DFT results

Formula; Space group; Theory; Unit-cell volume [Å³]; Number of formula units Z
CuPt2Zn; P4/mmm; r2SCAN meta-GGA; 164.3; 3